Simulation summary

With r²SCAN shifted to the HSE06 gap, we obtain for KGdO2 (R-3m) a lowest photon energy with direct absorption coefficient α$_{dir}$ ≥ 1 μm⁻¹ of 5.50 eV, a theoretical onset–gap separation (E$_{onset}$ − E$_{gap}$) of 0.13 eV, a lowest photon energy with direct absorption coefficient α$_{dir}$ ≥ 10 μm⁻¹ of 5.73 eV, an absorption coefficient at 589 nm from direct transitions of 0.00 per μm and a η$_{max}$ of an ideal 0.5 μm thick solar cell (direct transitions only) of 0.0 %.
With r²SCAN shifted to the HSE06 gap + spin-orbit coupling, we obtain for Bi$_{3}$NaO$_{4}$Br$_{2}$ (Amm2) a lowest photon energy with direct absorption coefficient α$_{dir}$ ≥ 1 μm⁻¹ of 3.52 eV, a theoretical onset–gap separation (E$_{onset}$ − E$_{gap}$) of 0.79 eV, a lowest photon energy with direct absorption coefficient α$_{dir}$ ≥ 10 μm⁻¹ of 3.77 eV, an absorption coefficient at 589 nm from direct transitions of 0.00 per μm and a η$_{max}$ of an ideal 0.5 μm thick solar cell (direct transitions only) of 0.9 %.
With r²SCAN shifted to the HSE06 gap, we obtain for VHgTeO$_{6}$ (C2/c) a lowest photon energy with direct absorption coefficient α$_{dir}$ ≥ 1 μm⁻¹ of 2.99 eV, a theoretical onset–gap separation (E$_{onset}$ − E$_{gap}$) of 0.09 eV, a lowest photon energy with direct absorption coefficient α$_{dir}$ ≥ 10 μm⁻¹ of 3.53 eV, an absorption coefficient at 589 nm from direct transitions of 0.00 per μm and a η$_{max}$ of an ideal 0.5 μm thick solar cell (direct transitions only) of 4.1 %.
With r²SCAN shifted to the HSE06 gap + spin-orbit coupling, we obtain for TlRb$_{3}$Br$_{4}$ (I4/mmm) a lowest photon energy with direct absorption coefficient α$_{dir}$ ≥ 1 μm⁻¹ of 3.62 eV, a theoretical onset–gap separation (E$_{onset}$ − E$_{gap}$) of 0.00 eV, a lowest photon energy with direct absorption coefficient α$_{dir}$ ≥ 10 μm⁻¹ of 4.27 eV, an absorption coefficient at 589 nm from direct transitions of 0.00 per μm and a η$_{max}$ of an ideal 0.5 μm thick solar cell (direct transitions only) of 0.8 %.
With r²SCAN shifted to the HSE06 gap, we obtain for Dion–Jacobson layered perovskite Ta$_{3}$Sr$_{2}$RbO$_{10}$ a lowest photon energy with direct absorption coefficient α$_{dir}$ ≥ 1 μm⁻¹ of 4.79 eV, a theoretical onset–gap separation (E$_{onset}$ − E$_{gap}$) of 1.25 eV, a lowest photon energy with direct absorption coefficient α$_{dir}$ ≥ 10 μm⁻¹ of 5.66 eV, an absorption coefficient at 589 nm from direct transitions of 0.00 per μm and a η$_{max}$ of an ideal 0.5 μm thick solar cell (direct transitions only) of 0.0 %.
Calculations on chlorothiazide (C$_{7}$H$_{6}$O$_{4}$N$_{3}$S$_{2}$Cl) (P1) with r²SCAN+rVV10 shifted to the HSE06 gap yield a lowest photon energy with direct absorption coefficient α$_{dir}$ ≥ 1 μm⁻¹ of 4.52 eV, a theoretical onset–gap separation (E$_{onset}$ − E$_{gap}$) of 0.06 eV, a lowest photon energy with direct absorption coefficient α$_{dir}$ ≥ 10 μm⁻¹ of 4.56 eV, an absorption coefficient at 589 nm from direct transitions of 0.00 per μm and a η$_{max}$ of an ideal 0.5 μm thick solar cell (direct transitions only) of 0.0 %.
Calculations on Cd$_{3}$GeBr$_{8}$ (R$\bar{3}$m) with r²SCAN+rVV10 shifted to the HSE06 gap yield a lowest photon energy with direct absorption coefficient α$_{dir}$ ≥ 1 μm⁻¹ of 4.14 eV, a theoretical onset–gap separation (E$_{onset}$ − E$_{gap}$) of 0.99 eV, a lowest photon energy with direct absorption coefficient α$_{dir}$ ≥ 10 μm⁻¹ of 4.22 eV, an absorption coefficient at 589 nm from direct transitions of 0.00 per μm and a η$_{max}$ of an ideal 0.5 μm thick solar cell (direct transitions only) of 0.0 %.
Calculations on NbNiBiO$_{5}$ (P$\bar{1}$) with r²SCAN+U shifted to the HSE06 gap yield a lowest photon energy with direct absorption coefficient α$_{dir}$ ≥ 1 μm⁻¹ of 4.51 eV, a theoretical onset–gap separation (E$_{onset}$ − E$_{gap}$) of 0.17 eV, a lowest photon energy with direct absorption coefficient α$_{dir}$ ≥ 10 μm⁻¹ of 4.83 eV, an absorption coefficient at 589 nm from direct transitions of 0.00 per μm and a η$_{max}$ of an ideal 0.5 μm thick solar cell (direct transitions only) of 0.0 %.
Calculations on NpCs$_{3}$O$_{2}$Cl$_{4}$ (C2/c) with r²SCAN+rVV10 shifted to the HSE06 gap yield a lowest photon energy with direct absorption coefficient α$_{dir}$ ≥ 1 μm⁻¹ of 6.15 eV, a theoretical onset–gap separation (E$_{onset}$ − E$_{gap}$) of 2.08 eV, a lowest photon energy with direct absorption coefficient α$_{dir}$ ≥ 10 μm⁻¹ of 6.34 eV, an absorption coefficient at 589 nm from direct transitions of 0.00 per μm and a η$_{max}$ of an ideal 0.5 μm thick solar cell (direct transitions only) of 0.0 %.
With r²SCAN+rVV10 shifted to the HSE06 gap, we obtain for KHSO$_{5}$·H$_{2}$O (C2/c) a lowest photon energy with direct absorption coefficient α$_{dir}$ ≥ 1 μm⁻¹ of 7.27 eV, a theoretical onset–gap separation (E$_{onset}$ − E$_{gap}$) of 0.12 eV, a lowest photon energy with direct absorption coefficient α$_{dir}$ ≥ 10 μm⁻¹ of 8.22 eV, an absorption coefficient at 589 nm from direct transitions of 0.00 per μm and a η$_{max}$ of an ideal 0.5 μm thick solar cell (direct transitions only) of 0.0 %.
Calculations on LiGeTaO$_{5}$ (C2/c) with r²SCAN shifted to the HSE06 gap yield a lowest photon energy with direct absorption coefficient α$_{dir}$ ≥ 1 μm⁻¹ of 5.95 eV, a theoretical onset–gap separation (E$_{onset}$ − E$_{gap}$) of 0.45 eV, a lowest photon energy with direct absorption coefficient α$_{dir}$ ≥ 10 μm⁻¹ of 6.17 eV, an absorption coefficient at 589 nm from direct transitions of 0.00 per μm and a η$_{max}$ of an ideal 0.5 μm thick solar cell (direct transitions only) of 0.0 %.
Calculations on Ba$_{3}$SiS$_{5}$ (I4/mcm) with r²SCAN+rVV10 shifted to the HSE06 gap yield a lowest photon energy with direct absorption coefficient α$_{dir}$ ≥ 1 μm⁻¹ of 3.74 eV, a theoretical onset–gap separation (E$_{onset}$ − E$_{gap}$) of 0.59 eV, a lowest photon energy with direct absorption coefficient α$_{dir}$ ≥ 10 μm⁻¹ of 4.43 eV, an absorption coefficient at 589 nm from direct transitions of 0.00 per μm and a η$_{max}$ of an ideal 0.5 μm thick solar cell (direct transitions only) of 0.6 %.
With r²SCAN shifted to the HSE06 gap, we obtain for GaLaOS$_{2}$ (Pbcm) a lowest photon energy with direct absorption coefficient α$_{dir}$ ≥ 1 μm⁻¹ of 3.44 eV, a theoretical onset–gap separation (E$_{onset}$ − E$_{gap}$) of 0.40 eV, a lowest photon energy with direct absorption coefficient α$_{dir}$ ≥ 10 μm⁻¹ of 4.05 eV, an absorption coefficient at 589 nm from direct transitions of 0.00 per μm and a η$_{max}$ of an ideal 0.5 μm thick solar cell (direct transitions only) of 2.2 %.
Calculations on In$_{2}$YCsBr$_{6}$ (R3) with r²SCAN+rVV10 shifted to the HSE06 gap yield a lowest photon energy with direct absorption coefficient α$_{dir}$ ≥ 1 μm⁻¹ of 4.07 eV, a theoretical onset–gap separation (E$_{onset}$ − E$_{gap}$) of 0.25 eV, a lowest photon energy with direct absorption coefficient α$_{dir}$ ≥ 10 μm⁻¹ of 4.07 eV, an absorption coefficient at 589 nm from direct transitions of 0.00 per μm and a η$_{max}$ of an ideal 0.5 μm thick solar cell (direct transitions only) of 0.0 %.
Calculations on Ba4Mg3H14 (P-62m) with r²SCAN shifted to the HSE06 gap yield a lowest photon energy with direct absorption coefficient α$_{dir}$ ≥ 1 μm⁻¹ of 4.25 eV, a theoretical onset–gap separation (E$_{onset}$ − E$_{gap}$) of 0.62 eV, a lowest photon energy with direct absorption coefficient α$_{dir}$ ≥ 10 μm⁻¹ of 4.55 eV, an absorption coefficient at 589 nm from direct transitions of 0.00 per μm and a η$_{max}$ of an ideal 0.5 μm thick solar cell (direct transitions only) of 0.0 %.
Calculations on NaK$_{5}$F$_{6}$ (C2/m) with r²SCAN shifted to the HSE06 gap yield a lowest photon energy with direct absorption coefficient α$_{dir}$ ≥ 1 μm⁻¹ of 8.23 eV, a theoretical onset–gap separation (E$_{onset}$ − E$_{gap}$) of 0.01 eV, a lowest photon energy with direct absorption coefficient α$_{dir}$ ≥ 10 μm⁻¹ of 8.90 eV, an absorption coefficient at 589 nm from direct transitions of 0.00 per μm and a η$_{max}$ of an ideal 0.5 μm thick solar cell (direct transitions only) of 0.0 %.